Computed values

We ran r2SCAN+rVV10 with HSE06 band edges on antisite zinc on the silver sublattice (ZnAg) in kesterite Ag2SnTe4Zn (2a site at x = 0, y = 0, z = 0, growth conditions giving the lowest defect formation energy) and found that its E_form at the VBM (q = +1) is 0.04 eV and its E_form at the VBM (q = 0) is 0.91 eV. When phosphorus-site silicon (SiP) in BNa3P2 (P2_1/c) (lattice site 4e (0.0, 0.72, 0.36), growth environment where the defect forms most readily) is calculated with r2SCAN with HSE06 band edges, the E_form at the VBM (q = +1) is 2.46 eV, the E_form at the VBM (q = 0) is 2.53 eV and the E_form at the VBM (q = -1) is 3.81 eV. We ran r2SCAN with HSE06 band edges on the zinc self-interstitial (Zn_i) in clinopyroxene O3SiZn (at the chemical potential limit most favorable to the defect) (remark: further charges may be stable) and found that its E_form at the VBM (q = +2) is -4.82 eV and its E_form at the VBM (q = 0) is 4.16 eV. We ran r2SCAN with HSE06 band edges on oxygen-site nitrogen (NO) in Bi2O6S (C2/c) (8f site at (0.09, 0.36, 0.78), most favorable growth conditions for the defect) (remark: further charges may be stable) and found that its E_form at the VBM (q = 0) is 3.62 eV and its E_form at the VBM (q = -1) is 4.55 eV.